When K2BaI4 in C2/m is calculated with r2SCAN+rVV10, the electron effective mass me* along the b direction is 0.38 m0, the effective mass of electrons at an angle of 3° to the crystallographic a axis is 0.96 m0 and the me* at 3° from the ab-plane normal is 6.3 m0.

We ran r2SCAN+U+rVV10 on TiCl3 in C2/m and found that its me*[100] is 9.0 m0, its electron effective mass me* along the b direction is 15 m0 and its effective electron mass along c* is 15 m0.